With optB88-vdW, we obtain for orthorhombic Pb2SnSSe2 (space group Imm2) an energy of formation of -0.61 eV per atom. Calculations on orthorhombic AlSnO2 (space group P212121) with r²SCAN+rVV10 yield an energy of formation of -2.13 eV per atom. With DFT (r2SCAN), we obtain for tetragonal Co2Rh9Zn (space group P4/mmm) an energy of formation of -0.04 eV per atom. Calculations on tetragonal FeGa2Se4 (space group P-42m) with DFT (r2SCAN) yield an energy of formation of -0.62 eV per atom. With DFT (r2SCAN), we obtain for Sc3ZrZn2 (space group P4/mmm) an energy of formation of -0.26 eV per atom. With DFT (r2SCAN), we obtain for monoclinic CuPt2S4 (space group P2/m) an energy of formation of -0.44 eV per atom. Calculations on rhombohedral SrRhCuIn (space group R3m) with DFT (r2SCAN) yield an energy of formation of -0.34 eV per atom. Calculations on half-Heusler ScRhTe with r²SCANh yield an energy of formation of -1.31 eV per atom. With DFT (r2SCAN), we obtain for hexagonal YIrGe (space group P-62m) an energy of formation of -0.98 eV per atom. With DFT (r2SCAN), we obtain for tetragonal KLiZn2O3 (space group P42/mnm) an energy of formation of -1.70 eV per atom. Calculations on monoclinic SrGa2P2 (space group P21/c) with DFT (r2SCAN) yield an energy of formation of -0.77 eV per atom. Calculations on tetragonal Cs2ZnCl4 (space group I4/mmm) with PBEsol+D3 yield an energy of formation of -2.00 eV per atom. In the lab, Cs2ZnCl4 (Pnma) shows a formation enthalpy of -1.9847 eV/atom (298.2 K, solution calorimetry). With r²SCAN+rVV10, we obtain for rhombohedral TmH2Cl (space group R-3m) an energy of formation of -1.46 eV per atom. Calculations on V2Cu2C (space group R-3m) with rMS-RPBEl yield an energy of formation of -0.14 eV per atom. Calculations on CrRhSe4 (space group C2/m) with r²SCAN+rVV10 yield an energy of formation of -0.53 eV per atom. Calculations on trigonal Pd4Pt7Cu (space group P-3m1) with DFT (r2SCAN) yield an energy of formation of -0.05 eV per atom.